Calculated properties

When NaV(HPO<sub>4</sub>)<sub>2</sub> (C2/c) is calculated with r²SCAN+U, the Pugh's ratio B/G is 2.16, the longitudinal elastic wave velocity (v<sub>l</sub>) is 6.18 km/s, the shear-wave speed c<sub>s</sub> is 3.31 km/s, the average sound velocity is 3.70 km/s, the Θ<sub>D</sub> is 491 K and the glass limit of κ<sub>lat</sub> is 1.4 W/m-K.
We ran r²SCAN+U+rVV10 on the (001) cesium tetrabromomanganate surface (Pnma) (Cs termination above 2 Br, from the bulk band edges) and found that its surface ionisation energy is 5.75 eV.
When the Ti-Nb-Al compound TiNbAl<sub>4</sub> (F-43m) is calculated with PBEsol, the lowest zone-center optical phonon frequency (negative if imaginary) is 109.5 cm^-1, the λ<sub>ep</sub> is 0.286 and the mean free path of electrons at 300 K is 6.869 nm.
We ran r²SCAN+rVV10 on zinc indium telluride (I-4) and found that its magnetic moment per atom is 0.00 μB/atom.
We ran PBEsol on the Rh-Pd compound Rh<sub>5</sub>Pd<sub>2</sub> (R-3m) and found that its volume is 13.8 Å3/atom.
We ran r²SCAN+U+rVV10 on CsLiFe<sub>2</sub>I<sub>8</sub> (cesium lithium iron iodide) (P-3) and found that its density of states effective mass for electrons is 11 m_e, its N<sub>c</sub> at 300 K is 8.9e+20 per cm³, its CB1–CB2 separation within the CBM spin channel is 0.00 eV, its hole effective mass m<sub>p</sub>* is 3.2 m_e, its density of states effective mass of holes is 3.9 m_e and its effective DOS N<sub>v</sub> (T = 300 K) is 1.9e+20 per cm³.
We ran r2SCAN on TlC<sub>3</sub>H<sub>2</sub>S (P-1) and found that its strongest IR peak position is 1108 cm^-1, its intensity of the strongest infrared line is 173 km/mol, its IR intensity summed over all modes is 816 km/mol and its wavenumber of the highest-lying longitudinal polar phonon is 3172 cm^-1.
When MgV<sub>2</sub>O<sub>4</sub> (magnesium vanadium oxide) (I4<sub>1</sub>/a) is calculated with r²SCAN+U, the abs(C<sub>Q</sub>) for V is 9.16 MHz, the highest V NQR frequency is 1.96 MHz, the principal EFG component V<sub>zz</sub> at the O site is 1.04 ×10²¹ V/m², the η of the EFG at O is 0.91, the abs(C<sub>Q</sub>) for O is 0.643 MHz and the highest O NQR frequency is 0.173 MHz.
When BaRhAuP (P4/nmm) is calculated with r2SCAN, the N(E<sub>F</sub>) with SOC is 0.49 per eV per atom.
When the (111) surface of Bi2Sn2O7 (P212121) is calculated with r2SCAN (remark: perhaps lowered by a distortion), the specific surface energy is 1.17 J m-2.
We ran r2SCAN on the Mg-Ir-Cu-In compound MgIrCuIn (F-43m) and found that its mean Bader effective charge Q<sub>B</sub> of Mg is 1.61 e, its mean Bader effective charge Q<sub>B</sub> of Ir is -1.83 e, its mean Bader effective charge Q<sub>B</sub> of Cu is -0.25 e and its mean Bader effective charge Q<sub>B</sub> of In is 0.47 e.
We ran r2SCAN on pyrochlore Sn<sub>2</sub>Ta<sub>2</sub>O<sub>7</sub> and found that its bulk elastic modulus is 166 GPa.